With PBE, we obtain for TiFeSi in Ima2, orthorhombic a conventional cell volume (Z = 12) of 466.2 Å³.
With r2SCAN+rVV10, we obtain for Cs5Rb3Ca4Cl16 in P4mm, tetragonal a conventional cell volume of 951.7 Å³, a number of formula units Z of 1 and a volume per atom of 33.99 Å³.
With r2SCAN, we obtain for Cs2MoCl6 in I4/mmm, tetragonal a conventional cell volume (18 atoms) of 560.0 Å³.
With PBE+rVV10L, we obtain for Ni2GeSi in Pmc2_1, orthorhombic a conventional cell volume of 103.1 Å³ and a number of formula units Z of 2.
With r2SCAN+rVV10, we obtain for Ca5Sb2Te2 in C2/m, monoclinic a conventional cell volume (18 atoms) of 652.1 Å³ and a volume per atom of 36.23 Å³.
Calculations on Pb4CdTe5 in R-3m, rhombohedral with GFN1-xTB (tight binding) yield a conventional cell volume (hexagonal axes, Z = 3) of 898.2 Å³.
Calculations on CdSnSe2 in P4mm, tetragonal with LDA yield a conventional cell volume (Z = 1) of 100.9 Å³.
Calculations on Y5Ir19P12 in P-62m, hexagonal with r2SCAN yield a conventional cell volume of 547.2 Å³ and a number of formula units Z of 1.
With PBE, we obtain for beta-SrSi2 a conventional cell volume of 275.9 Å³ and a number of formula units Z of 4.
With PBEsol, we obtain for rocksalt GeSe in Fm-3m, cubic a conventional cell volume (Z = 4) of 171.7 Å³ and a volume per atom of 21.46 Å³.
Calculations on Cd2Mn3O8 in C2/m, monoclinic with r2SCAN yield a conventional cell volume of 291.5 Å³ and a number of formula units Z of 2.
Calculations on Rb3O in C2/m, monoclinic with optB86b-vdW yield a conventional cell volume (16 atoms) of 733.8 Å³ and a volume per atom of 45.86 Å³.
With HSE06, we obtain for SrP2O6 in P2_1/c, monoclinic a conventional cell volume (Z = 8) of 1018 Å³.
Calculations on PdSi in P4/nmm with PBEsol yield a conventional cell volume (4 atoms) of 55.91 Å³ and a volume per atom of 13.98 Å³.
Calculations on Ag2HgThTi4O12 in Immm with r2SCANh yield a conventional cell volume of 452.8 Å³, a number of atoms in the cell of 40 and a volume per atom of 11.32 Å³.
Calculations on Sc2Mo3GaSi3 in P-1 with r2SCAN yield a conventional cell volume of 284.8 Å³ and a number of atoms in the cell of 18.
With PBEsol, we obtain for Rb2PbCdF6 in P4/mmm, tetragonal a conventional cell volume of 195.4 Å³, a number of formula units Z of 1 and a volume per atom of 19.54 Å³.
Calculations on C10H12O4 in P2_1/c, monoclinic with r2SCAN+rVV10 yield a conventional cell volume (Z = 2) of 434.2 Å³ and a volume per atom of 8.350 Å³.
Calculations on Au2SnSb in P-6m2, hexagonal with vdW-DF2 yield a conventional cell volume of 113.9 Å³, a number of atoms in the cell of 4 and a volume per atom of 28.48 Å³.
With MACE-MPA-0 (machine-learned potential), we obtain for Ag2SbTe in P-6m2 a conventional cell volume (4 atoms) of 100.4 Å³ and a volume per atom of 25.11 Å³.
Calculations on Cu2GeTeSe2 in Imm2, orthorhombic with r2SCAN yield a conventional cell volume (Z = 2) of 279.6 Å³.
With r2SCAN, we obtain for Ir3TiAl4 in P2/m, monoclinic a conventional cell volume of 113.0 Å³ and a number of atoms in the cell of 8.
Calculations on CaZnSi2O6 clinopyroxene with PBE+U yield a conventional cell volume of 457.7 Å³ and a number of atoms in the cell of 40.
Calculations on PbSn2HgTe4 in P2/m, monoclinic with r2SCAN+SOC yield a conventional cell volume of 254.1 Å³ and a number of formula units Z of 1.